InS (space group R-3m) by rVV10 → theoretical smallest direct gap 0.328 eV; vs experimental value: InS (β, orthorhombic): smallest direct gap = 2.58 eV
NaLiBe2Sb2 (space group P-3m1), +1.2% uniaxial strain along [11-20] by GW (G₀W₀@HSE06) → theoretical smallest direct gap 2.290 eV
Mg2CdZn3O6 (space group P3m1, No. 156), under biaxial strain of -0.8% in the (10-10) plane by DD-r2SCANH → theoretical smallest direct gap 4.062 eV
HgMgTe2 (space group P3m1) by HSE06 → theoretical smallest direct gap 1.029 eV, median energy of the optical transitions 4.297 eV